RbZnAuS$_{2}$ (Cmme, orthorhombic) by r2SCAN+rVV10 => electron DOS effective mass 0.49 mₑ, conduction band effective density of states N$_{c}$ at 300 K 8.7e+18 cm^-3, E$_{CB2}$ − E$_{CB1}$ 0.16 eV, valence-band hole effective mass 0.46 mₑ, valence band DOS mass 1.4 mₑ, effective valence band density of states (300 K) 4e+19 cm^-3
silica (SiO$_{2}$) (Imma, orthorhombic) by r²SCAN => electron DOS effective mass 0.68 mₑ, conduction band effective density of states N$_{c}$ at 300 K 1.4e+19 cm^-3, E$_{CB2}$ − E$_{CB1}$ 0.59 eV, valence-band hole effective mass 3.0 mₑ, valence band DOS mass 4.6 mₑ, effective valence band density of states (300 K) 2.5e+20 cm^-3
Fe(CF$_{3}$SO$_{3}$)$_{2}$·6H$_{2}$O (P$\bar{1}$, triclinic) by r2SCAN+U+rVV10 => electron DOS effective mass 17 mₑ, conduction band effective density of states N$_{c}$ at 300 K 1.7e+21 cm^-3, ΔE to next CB (same spin) 0.10 eV, absolute energy difference between the majority- and minority-spin conduction band edges 0.23 eV, valence band DOS mass 21 mₑ, effective valence band density of states (300 K) 2.5e+21 cm^-3
La$_{3}$TaO$_{7}$ (P$\bar{1}$, triclinic) by r²SCAN => electron DOS effective mass 2.7 mₑ, conduction band effective density of states N$_{c}$ at 300 K 1.1e+20 cm^-3, E$_{CB2}$ − E$_{CB1}$ 0.17 eV, valence-band hole effective mass 6.9 mₑ, valence band DOS mass 9.5 mₑ, effective valence band density of states (300 K) 7.4e+20 cm^-3
SrLa3Mn3CrO12 (R3) by r2SCAN+U => electron DOS effective mass 2.3 mₑ, conduction band effective density of states N$_{c}$ at 300 K 8.6e+19 cm^-3, ΔE to next CB (same spin) 0.40 eV, absolute energy difference between the majority- and minority-spin conduction band edges 1.57 eV, valence-band hole effective mass 0.77 mₑ, valence band DOS mass 1.8 mₑ
KSrCrF$_{6}$ (P$\bar{3}$1c, trigonal) by r2SCAN+U => electron DOS effective mass 12 mₑ, conduction band effective density of states N$_{c}$ at 300 K 1e+21 cm^-3, ΔE to next CB (same spin) 0.00 eV, absolute energy difference between the majority- and minority-spin conduction band edges 0.85 eV, valence band DOS mass 31 mₑ, effective valence band density of states (300 K) 4.2e+21 cm^-3
NaSrTbCl$_{6}$ (P$\bar{3}$1c, trigonal) by r2SCAN+rVV10 => electron DOS effective mass 3.8 mₑ, conduction band effective density of states N$_{c}$ at 300 K 1.8e+20 cm^-3, E$_{CB2}$ − E$_{CB1}$ 0.01 eV, valence-band hole effective mass 4.3 mₑ, valence band DOS mass 6.6 mₑ, effective valence band density of states (300 K) 4.3e+20 cm^-3
Ca2InGaS5 (Cmc21) by r²SCAN => electron DOS effective mass 0.59 mₑ, conduction band effective density of states N$_{c}$ at 300 K 1.2e+19 cm^-3, E$_{CB2}$ − E$_{CB1}$ 0.30 eV, valence-band hole effective mass 1.9 mₑ, valence band DOS mass 4.1 mₑ, effective valence band density of states (300 K) 2.1e+20 cm^-3
Na$_{5}$GeP$_{3}$ (P2$_{1}$/c, monoclinic) by r²SCAN => electron DOS effective mass 3.1 mₑ, conduction band effective density of states N$_{c}$ at 300 K 1.4e+20 cm^-3, E$_{CB2}$ − E$_{CB1}$ 0.00 eV, valence-band hole effective mass 2.2 mₑ, valence band DOS mass 3.7 mₑ, effective valence band density of states (300 K) 1.8e+20 cm^-3
BaSiP$_{2}$ (C2/c, monoclinic) by r2SCAN+rVV10 => electron DOS effective mass 0.44 mₑ, conduction band effective density of states N$_{c}$ at 300 K 7.3e+18 cm^-3, E$_{CB2}$ − E$_{CB1}$ 0.27 eV, valence-band hole effective mass 2.1 mₑ, valence band DOS mass 6.7 mₑ, effective valence band density of states (300 K) 4.4e+20 cm^-3
AgAu3S2 (R-3m) by r2SCAN+rVV10 => electron DOS effective mass 1.2 mₑ, conduction band effective density of states N$_{c}$ at 300 K 3.2e+19 cm^-3, E$_{CB2}$ − E$_{CB1}$ 0.00 eV, valence-band hole effective mass 0.98 mₑ, valence band DOS mass 2.3 mₑ, effective valence band density of states (300 K) 8.5e+19 cm^-3
NpTiI$_{6}$ (P$\bar{3}$1m, trigonal) by r2SCAN+U+rVV10 => electron DOS effective mass 5.7 mₑ, conduction band effective density of states N$_{c}$ at 300 K 3.4e+20 cm^-3, ΔE to next CB (same spin) 0.00 eV, absolute energy difference between the majority- and minority-spin conduction band edges 0.56 eV, valence-band hole effective mass 2.1 mₑ, valence band DOS mass 2.9 mₑ